{"compound": "LiLa2CuO2S2", "space_group": "P-4m2", "system": "+1.6% biaxial strain in the (100) plane", "method": "HISS", "calculated Eg [eV]": 3.70}
{"compound": "ScAlCO", "space_group": "P63mc, #186", "system": "H in an interstitial position", "method": "HSE06", "(+/-) thermodynamic transition level above the valence band edge [eV]": 1.79, "(+/-) thermodynamic transition level below the conduction band edge [eV]": 0.38}
{"compound": "CdZnGeSe4", "space_group": "I-4, #82", "system": "-1.2% uniaxial strain parallel to [100]", "method": "r2SCAN", "lowest zone-centre optic mode frequency (negative when imaginary) [cm⁻¹]": 63.30, "relative permittivity εr (electronic contribution, averaged over directions)": 6.949, "n_avg (long-wavelength limit, mean over directions)": 2.636}
{"compound": "Ti3O3N2", "space_group": "Cm, #8", "system": "Gd on the Ti site, crystallographic site 2a located at 0.07, 0, 0.7", "method": "r2SCAN with HSE06 band edges", "remark": "4f levels left out", "(3+/-) thermodynamic transition level below the conduction band edge [eV]": 1.72}
{"compound": "L12 Pd3Ag", "system": "under biaxial strain of -2.25% in the (001) plane", "method": "optB88-vdW", "average volume per atom [Å3/atom]": 15.5}
{"compound": "trizinc tellurate (Zn3TeO6)", "space_group": "C2/c, #15", "method": "r2SCAN", "hole effective mass along [10−1] [mₑ]": 1.7, "hole eff. mass (b direction) [mₑ]": 1.8, "effective mass of holes at 27° to the ab-plane normal [mₑ]": 7.2}
{"compound": "In5GaS7", "space_group": "P21/m, #11", "method": "r2SCAN", "energy separation between the two highest valence bands [eV]": 0.44}
{"compound": "Fr2KCdF6", "space_group": "Fm-3m, #225", "method": "r2SCAN", "avg. spin mag. moment per Cd (own + induced) [Bohr magnetons]": 0.33, "avg. spin mag. moment per F (own + induced) [Bohr magnetons]": 0.11}
{"compound": "Sr2GaSiP", "space_group": "P21/m, #11", "system": "Ga monovacancy, in the growth environment that most promotes this defect", "method": "r2SCAN+rVV10 with HSE06 band edges", "defect formation energy at the valence band maximum (q = +2) [eV]": 0.57, "defect formation energy at the valence band maximum (q = +1) [eV]": 0.27, "defect formation energy at the valence band maximum (q = 0) [eV]": 0.70}
{"compound": "TiNbZn6", "space_group": "P4/mmm, #123", "method": "r2SCAN", "Ti–Zn nearest-neighbor distance [Å]": 2.75, "closest Zn–Zn contact distance [Å]": 2.75, "Nb–Zn nearest-neighbor distance [Å]": 2.76}
{"compound": "TiW(110) [Fd-3m] [bcc (110)]/Cu(111) [Fm-3m] interface, fit 3", "method": "r2SCAN+rVV10", "work of separation [J m⁻²]": 4.07, "minimum distance across the interface d_min [Å]": 2.59, "work function difference (TiW minus Cu) [eV]": -0.268}
{"compound": "TaNi2P", "space_group": "Pnma, #62", "method": "r2SCAN", "volume-normalised absorption cross-section of a small spherical particle in water over 400–700 nm [μm²/μm³]": 11, "volume-normalised absorption cross-section of a small spherical particle in water over 700–1350 nm [μm²/μm³]": 4.1}